Computed values

vertical MgI2/Bi2Te2S heterostructure of monolayers by HSE06 with r2SCAN's spin-orbit shift → calculated bandgap of MgI2 4.25 eV